Crystal & Symmetry & Case & Method & Result & measured \\
\hline
Ba1 O4 Pb3 & I4mm & - & PBEsol & lowest optical phonon at the zone centre (negative if imaginary) 57.30 cm⁻¹; mean electronic relative permittivity 6.202; long-wavelength refractive index (mean over directions) 2.490; birefringence (extraordinary less ordinary index) -0.201 & - \\
Nb2 O8 Pm1 Y1 & I$\bar{4}$ & - & r2SCAN & distance to the next valence band 0.00 eV & - \\
AsPO5 & P212121 & at 600 K & r2SCAN & lattice thermal conductivity within one 100 nm grain (a) 5.7 W/(m K); lattice thermal conductivity within one 100 nm grain (b) 2.2 W/(m K); lattice thermal conductivity within one 100 nm grain (c) 2.8 W/(m K) & - \\
Be2 S1 Se1 & I$\bar{4}$2d & - & LDA & energy of formation -1.00 eV/atom & - \\
Co1 Pt3(110) & P4/mmm & film 7.7 angstroms in thickness & LDA & work function 5.61 eV & - \\
Ba2 In3 Pd4 Sn1 & P$\bar{4}$m2 & - & r2SCAN & permittivity at 633 nm (ε1) -13; permittivity at 633 nm (ε2) 11 & - \\
Ag3 Ga2 Zn2 & C2/m & - & r2SCAN & mean Bader charge (Ag) -0.17 e; mean Bader charge (Zn) 0.18 e; mean Bader charge (Ga) 0.08 e & - \\
krausite (KFe(SO$_{4}$)$_{2}$·H$_{2}$O) & - & - & HSE06 & theoretical least direct gap 3.65 eV & - \\
F5 Na1 O1 Pu1 Rb2 & I4mm & - & r2SCAN & theoretical band gap 1.59 eV & - \\
rutile SnO$_{2}$ & P4$_{2}$/mnm & N$_{\mathrm{O}}$–Zn$_{\mathrm{Sn}}$ & r2SCAN & metastable transition level above valence band (+2/+1) 1.54 eV; metastable transition level above valence band (+1/0) 0.95 eV; metastable transition level above valence band (0/-1) 1.15 eV; metastable transition level above valence band (-1/-2) 1.34 eV & - \\
Ra2 Te3 & P$\bar{1}$ & - & r2SCAN+rVV10 shifted to the HSE06 gap & refractive index at long wavelengths 2.77; electronic permittivity 7.70; birefringence at long wavelengths 1.200; birefringence at 589 nm 4.001; onset of direct absorption at 1 per μm 1.92 eV & - \\
Ag1 C2 O6 Sc1 & C2/c & - & r2SCAN & nearest neighbours (C–O) 1.25 Å; nearest neighbours (Sc–O) 2.08 Å; nearest neighbours (Ag–O) 2.23 Å & - \\
Am1 Ba2 Cu3 O6 & P4/mmm & - & r2SCAN+U & sizes of spin moments (with spin-orbit coupling, Am) 5.19 μB & - \\
Al1 Cr2 In1 O6 & R3 & - & r2SCAN+U & electron density of states mass 3.8 m_e; effective density of conduction states at 300 K 1.8e+20 per cm³; distance to the next conduction band of its spin 0.24 eV; distance to the conduction bottom of the other spin 0.72 eV; hole mass 8.8 m_e; hole density of states mass 15 m_e & - \\
Ir1 O6 Sr1 Te1(10$\bar{1}$0) & P312 & outermost layer Te, subsurface 2 O, from the bulk band edges & HSE06 & surface ionization energy 6.06 eV & - \\
Mg2 S1 Te1 & P3m1 & - & r2SCAN+rVV10 and r2SCAN & mean longitudinal polar phonon 43 meV & - \\
Co1 Ni1 Pt1 Si3 & Pmm2 & uniaxially strained by -3.6% along [100] & PBEsol & theoretical band gap 0.00 eV & - \\
F6 Mn1 Pt1 & R$\bar{3}$ & - & r2SCAN+U & bulk modulus 29 GPa & - \\
O6 Ti2 V1 & Pnnm & - & r2SCAN+U shifted to the HSE06 gap & refractive index at 589 nm (along a) 2.36; refractive index at 589 nm (along b) 2.54; refractive index at 589 nm (along c) 2.33 & - \\
Ag2 Cd1 Se2 Si1 Te2 & Fmm2 & - & r2SCAN+rVV10 & bulk modulus 51 GPa & - \\
Mn1 O14 P4 V1 & P1 & - & r2SCAN+U & elastic constant (C11) 162 GPa; elastic constant (C12) 42.8 GPa; elastic constant (C13) 30.0 GPa; elastic constant (C22) 104 GPa; elastic constant (C23) 50.3 GPa; elastic constant (C33) 96.2 GPa & - \\
Na$_{2}$Ni(SeO$_{4}$)$_{2}$·2H$_{2}$O & P$\bar{1}$ & at 300 kelvin & r2SCAN+U & frequency below which heat is carried in 100 nm grains (50%) 62 cm-1; frequency below which heat is carried in 100 nm grains (90%) 166 cm-1 & - \\
Ag1 O5 P1 Sn1 & C2/c & point defect C$_{\mathrm{O}}$, Wyckoff site 8f, x = 0.18, y = 0.42, z = 0.9 & r2SCAN with HSE06 band edges & emission width at 300 K (hole capture at charge -1) 0.52 eV & - \\
La2CoIrO6 & P21/c & - & r2SCAN & net moment 0.40 μB/atom & - \\
Hg1 Np2 Rb2 Se6 & C2/m & - & r2SCAN+rVV10 & cohesive energy 3.89 eV/atom; density 5.90 g/cm³ & - \\
CdI2-type NiO$_{2}$ & - & - & vdW-DF3-opt1 & volume 9.7 Å³/atom & - \\
Zr3Al4C6 & R-3m & - & r2SCAN & nearest neighbours (Al–C) 1.94 Å; nearest neighbours (Zr–C) 2.35 Å & - \\
PtNi6Au & P4/mmm & - & r2SCAN & density of states within about 0.2 eV of the Fermi level 1.287 states/eV per atom; spin polarisation near the Fermi level -76.03 %; largest spin moment on one atom 0.801 μB & - \\
Ac2Ge3O9 & I23 & - & r2SCAN & density 7.32 g/cm³; energy above competing phases 76 meV/atom; cohesive energy 5.67 eV/atom & - \\
Al4 O7 Sr1 & C2/c & - & HSE06 & theoretical band gap 5.55 eV & Al4 O7 Sr1 (C2/c): optical gap = 5.11 eV (powder, doped with 15% Dy3+, combustion synthesis, UV absorption) \\
Cs4BaSr3As4O12 & P1 & - & r2SCAN & net moment 0.00 μB/atom & - \\
As1 Rh1 Se1 & P2$_{1}$3 & - & r2SCAN & mean Bader basin volume (Rh) 16.1 Å³; mean Bader basin volume (As) 17.4 Å³; mean Bader basin volume (Se) 19.7 Å³ & - \\